Calculated properties

monoclinic CsK3As2O5 in #8 | r2SCAN shifted to the HSE06 gap | n(589 nm) at 25° from the a axis: 1.71 | real part of the refractive index for E ∥ b at 589 nm: 1.77 | refractive index at 589 nm at 34° to the c axis: 1.81
tetragonal Cs2SBr4 in #139 | r2SCAN+rVV10 shifted to the HSE06 gap | index of refraction at 589 nm for light polarized perpendicular to the c-axis: 2.24 | refractive index nc at 589 nm: 1.64
trigonal TlNiCrCl6 in #149 | r2SCAN+U+rVV10 shifted to the HSE06 gap | index of refraction at 589 nm for light polarized perpendicular to the c-axis: 1.99 | refractive index nc at 589 nm: 2.01
trigonal CaSbAsO6 in #163 | r2SCAN shifted to the HSE06 gap | index of refraction at 589 nm for light polarized perpendicular to the c-axis: 1.86 | refractive index nc at 589 nm: 1.79